Computed values

At the r²SCAN+U level, a (011) slab of orthorhombic Ba1 La2 Ni1 O5 (Immm) (top layer a half-occupied layer of Ba, then O) shows a local moment on the nickel atoms nearest the surface of 1.60 μ_B. According to r²SCAN, a (11-20) slab of rhombohedral Li1 O6 Ru1 Sr3 (R-3c) (top layer 2 Sr, then 2 O) has a local moment on the ruthenium atoms nearest the surface of 1.50 μ_B.